Computed values

When MnOsZr [Imma] is calculated with r2SCAN meta-GGA, the total magnetic moment per atom is 0.00 μ_B/atom.
When CrCs₂F₄ [I4/mmm] is calculated with HSEsol (remark: not the ground state), the total magnetic moment per atom is 0.00 μ_B/atom.